Computed values

Calculations on HfIrO6Sr2 in C2/m with HSE06 yield an optical permittivity ε_opt of 5.14, an optical index n of 2.27, an optical anisotropy Δn of 0.059, a normal-incidence reflectivity from ε_∞ of 0.151 and an optical polarizability of 17.9 Å³ per formula unit. Calculations on LiN3·H2O in P63/mcm with r²SCAN (remark: has imaginary modes) yield an optical permittivity ε_opt of 2.55, an optical index n of 1.60, an optical anisotropy Δn of 0.242, a normal-incidence reflectivity from ε_∞ of 0.053, an optical polarizability of 5.42 Å³ per formula unit and a maximum polar-mode LO frequency ω_LO of 3575 cm^-1. With r2SCAN and r2SCAN+rVV10, we obtain for BiSb3Te6 in P21/m an optical permittivity ε_opt of 22.7, an ε_0 − ε_∞ of 43.2, an optical index n of 4.76, an optical anisotropy Δn of 1.124, a normal-incidence reflectivity from ε_∞ of 0.426 and an optical polarizability of 72.8 Å³ per formula unit. Calculations on NiMnP2O7 in C2 with HSE06 yield an optical permittivity ε_opt of 3.01, an optical index n of 1.74, an optical anisotropy Δn of 0.022, a normal-incidence reflectivity from ε_∞ of 0.072 and an optical polarizability of 11.5 Å³ per formula unit. With HSE06, we obtain for CaO8Zn7 in P3m1 an optical permittivity ε_opt of 3.67, an optical index n of 1.92, an optical anisotropy Δn of 0.006, a normal-incidence reflectivity from ε_∞ of 0.099 and an optical polarizability of 22.3 Å³ per formula unit. Calculations on Ba2Nb2O7 in C2/m with HSE06 yield an optical permittivity ε_opt of 2.98, an optical index n of 1.73, an optical anisotropy Δn of 0.026, a normal-incidence reflectivity from ε_∞ of 0.071 and an optical polarizability of 21.3 Å³ per formula unit. Calculations on β-GaO(OH) in Pmn21 with HSE06 yield an optical permittivity ε_opt of 3.52, an optical index n of 1.88, an optical anisotropy Δn of 0.013, a normal-incidence reflectivity from ε_∞ of 0.093 and an optical polarizability of 3.43 Å³ per formula unit. Measurements on GaO(OH) (orthorhombic, Pnma) find a refractive index of 1.84.